Calculated properties

We ran PBE on BiCs3 (P6_3/mmc) and found that its volume of the unit cell is 434.9 Å³ and its number of formula units Z is 2.

We ran PBEsol on V3Cr2Al (P4/mmm) and found that its volume of the unit cell (6 atoms) is 75.85 Å³.

When AlAg2 (P-62m) is calculated with rev-vdW-DF2, the volume of the unit cell is 148.7 Å³, the number of atoms in the cell is 9 and the volume per atom is 16.52 Å³.

We ran r2SCAN on NiMoHfSi2 (I-4m2) and found that its volume of the unit cell (10 atoms) is 149.8 Å³.

When Pd25Ge9 (P-3) is calculated with r2SCAN, the volume of the unit cell is 505.6 Å³ and the number of formula units Z is 1.

When Gd3SbO3 (C2/m) is calculated with CHGNet 0.3.0 (machine-learned potential) (remark: not the ground state), the volume of the unit cell is 549.8 Å³, the number of formula units Z is 4 and the volume per atom is 19.63 Å³.

We ran r2SCAN+D4 on H5IO3 (C2) and found that its volume of the unit cell (36 atoms) is 484.9 Å³.

When W2SSe2Te (P3m1) is calculated with r2SCAN+D3(BJ), the volume of the unit cell (6 atoms) is 125.9 Å³.

When CdZnS2 (Pmc21) is calculated with r2SCANh, the volume of the unit cell is 178.2 Å³, the number of atoms in the cell is 8 and the volume per atom is 22.28 Å³.

We ran r2SCAN+D3(BJ) on BiTeBr (Pnma) and found that its volume of the unit cell is 404.4 Å³ and its number of formula units Z is 4.

We ran LDA on In3Ir2 (P-3m1) and found that its volume of the unit cell (Z = 1) is 94.08 Å³ and its volume per atom is 18.82 Å³.

When orthorhombic perovskite HfBaS3 is calculated with PBE, the volume of the unit cell is 497.2 Å³, the number of atoms in the cell is 20 and the volume per atom is 24.86 Å³.

We ran SevenNet-0 (machine-learned potential) on MoHfN2 (P4/mmm) and found that its volume of the unit cell (4 atoms) is 43.89 Å³ and its volume per atom is 10.97 Å³.

When AlIn2F6 (C2/m) is calculated with SevenNet-l3i5 (machine-learned potential), the volume of the unit cell is 288.4 Å³ and the number of formula units Z is 2.

When In2AlSc3N6 (C2/m) is calculated with CHGNet 0.3.0+D3(BJ) (machine-learned potential), the volume of the unit cell is 267.5 Å³ and the number of atoms in the cell is 24.

We ran r2SCAN on Sc2Ti3Ge3 (P63/mcm) and found that its volume of the unit cell is 281.4 Å³ and its number of formula units Z is 2.

We ran r2SCAN on Pd2Ta (Cmcm) and found that its volume of the unit cell is 188.0 Å³ and its number of atoms in the cell is 12.

When TiHf5N6 (P4/mmm) is calculated with MACE-MPA-0 (machine-learned potential), the volume of the unit cell (Z = 1) is 136.6 Å³ and the volume per atom is 11.38 Å³.

When NaGaTe2 (I-42d) is calculated with r2SCAN+rVV10, the volume of the unit cell (16 atoms) is 526.1 Å³ and the volume per atom is 32.88 Å³.

When GaB4As4Sb (I-4) is calculated with LDA, the volume of the unit cell (20 atoms) is 311.5 Å³.

We ran r2SCAN+D4 on AlSiTe3 (P-31m) and found that its volume of the unit cell (10 atoms) is 293.9 Å³.

When CdNaGeAs2 (P-1) is calculated with r2SCAN, the volume of the unit cell (20 atoms) is 491.8 Å³ and the volume per atom is 24.59 Å³.

We ran r2SCAN on ordered ZrIrSi0.75Ge0.25 (Pm) and found that its volume of the unit cell is 194.7 Å³, its number of atoms in the cell is 12 and its volume per atom is 16.23 Å³.

We ran HSE06 on CrScNa2O4 (P2/m) and found that its volume of the unit cell is 87.76 Å³ and its number of atoms in the cell is 8.

When Ga2InP2As (Imm2) is calculated with PBE, the volume of the unit cell (Z = 2) is 285.0 Å³ and the volume per atom is 23.75 Å³.

We ran r2SCAN on Ag3Pt2 (I4/mmm) and found that its volume of the unit cell is 163.2 Å³ and its number of formula units Z is 2.

When Cr3V3Si2 (R32) is calculated with r2SCAN, the volume of the unit cell (hexagonal axes) is 286.3 Å³, the number of atoms in the cell is 24 and the volume per atom is 11.93 Å³.

When CuAcGe (P6_3/mmc) is calculated with r2SCAN, the volume of the unit cell is 143.9 Å³ and the number of formula units Z is 2.

When SnRu2Ba (R-3m) is calculated with MACE-MPA-0 (machine-learned potential), the volume of the unit cell (hexagonal axes, Z = 3) is 316.2 Å³.

When PtTi3P2 (P-4m2) is calculated with r2SCAN+rVV10, the volume of the unit cell (Z = 1) is 87.90 Å³.

We ran SevenNet-l3i5 (machine-learned potential) on D019 SnMn3 and found that its volume of the unit cell (8 atoms) is 114.2 Å³.

When LiScSn2O6 (R3) is calculated with LDA, the volume of the unit cell (hexagonal axes, Z = 3) is 339.5 Å³ and the volume per atom is 11.32 Å³.